DFT results

Within r2SCAN shifted to the HSE06 gap, BaTa2O6 (space group P4/mmm) is found to have a refractive index at 589 nm (across c) of 2.19 and a refractive index at 589 nm (along c) of 2.16. Within r2SCAN shifted to the HSE06 gap, FeIO₆Ra (space group P312, no. 149) is found to have a refractive index at 589 nm (across c) of 1.91 and a refractive index at 589 nm (along c) of 1.83. Ca2Hf7O16 (space group R-3) was studied in r2SCAN shifted to the HSE06 gap, where its refractive index at 589 nm (across c) equals 2.03 and its refractive index at 589 nm (along c) equals 2.06. Within r2SCAN+rVV10 shifted to the HSE06 gap, PS₄V (space group C2/m, no. 12) is found to have a refractive index at 589 nm (along b) of 3.36, a refractive index at 589 nm (nearly perpendicular to the bc plane) of 2.71 and a refractive index at 589 nm (at 5° from c) of 4.79.